amorphous Ti33.33O66.67 (at.%), S_{Ti} defect, mean over sites by DFT-HSE06 (remark: this method missed its lab check; a learned potential made the glass; only 2 of 6 sites gave a value) => unrelaxed charge transition level from E_VBM, -1 → 0 in the -1 geometry 1.35 eV, E_CBM − ε_vert(-1→0) 2.88 eV
ZrGe2N4 (space group R-3m) by DFT-r2SCAN => crystallographic density D_x 5.38 g/cc, signed distance to the hull of all other phases (positive above) 114 meV per atom, atomisation energy per atom 5.26 eV/atom
AlTiY2 (space group P3) by DFT-r2SCAN => volume 24 Å^3/atom
SrSb2O6 (space group P63/mcm) by r2SCAN shifted to the HSE06 gap => absorption threshold for vertical transitions at α = 1 μm⁻¹ 5.34 eV, computed offset of the absorption onset above the band gap 0.66 eV, absorption threshold for vertical transitions at α = 10 μm⁻¹ 5.78 eV, absorption coefficient at 589 nm from direct transitions 0.00 per μm, theoretical maximum power conversion efficiency of a 0.5 μm thick solar cell from direct absorption 0.0 %